{"compound": "RbZn(SO4)Cl", "space_group": "P21/c", "method": "r2SCAN meta-GGA", "average electron effective mass [m_0]": 0.53}